| Formula | Symmetry | System | Functional | Result | measured |
|---|---|---|---|---|---|
| SrKI3 | Cmcm, #63 | - | r²SCAN+rVV10 | net spin moment 0.00 μB per atom | - |
| CrPS4 | C2/m | - | r²SCAN linear response | magnon bandwidth from linear-response theory 43 meV; paramagnetic Curie temperature θ_p from linear-response theory 114 K; spin-wave velocity (linear response) 1.4 km/s | - |
| SnNi2Sc2 | P4/mbm, #127 | - | r2SCAN meta-GGA | calculated density 6.43 g/cm³; E_hull (compound itself excluded from the hull) 8 meV per atom; cohesive energy of the solid 4.72 eV atom⁻¹; DOS at E_F 0.69 per eV per atom | - |
| CuCaSeF | P4/nmm, #129 | - | r2SCAN meta-GGA | formation energy from the elements -2.22 eV atom⁻¹ | - |
| TlSc3B | Pm-3m, #221 | - | r2SCAN meta-GGA | calculated density 5.69 g/cm³; cohesive energy of the solid 4.51 eV atom⁻¹; DOS at E_F 0.78 per eV per atom | - |
| NaTl-type LiZn | Fd-3m | - | GGA-PBEsol | calculated density 4.318 g/cm³; average nearest-neighbor distance 2.624 Å; lattice parameter a 6.059 Å; average distance from the Zn site to its 8 nearest neighbors 2.624 Å | a = 6.209 Å (B32 (NaTl type)) |
| SrSiH6 | R-3, #148 | - | r²SCAN+rVV10 | atomic volume 9.4 Å³/atom | - |
| LaNiBN | P4/nmm | - | HSEsol | calculated energy gap 0.00 eV | band gap = 0 eV (a metal, no gap) |
| Pt2BaNa2 | P-3m1, #164 | - | GGA-PBE | calculated density 6.96 g/cm³; E_hull (compound itself excluded from the hull) 191 meV per atom; cohesive energy of the solid 3.29 eV atom⁻¹; DOS at E_F 0.02 per eV per atom | - |
| HgCd3Te4 | P-43m, #215 | - | Stillinger-Weber (force field) | mixing energy relative to CdTe and HgTe in the F-43m structure 0.017 meV per atom | - |
| La4Mn3O12 | Im-3m | - | r2SCAN meta-GGA | calculated density 6.79 g/cm³; cohesive energy of the solid 6.04 eV atom⁻¹ | - |
| ZnCdS2 | P-4m2, #115 | +1.2% biaxial strain parallel to (001) | Stillinger-Weber (force field) | lowest zone-center optical phonon frequency (negative if imaginary) 129.3 cm⁻¹ | - |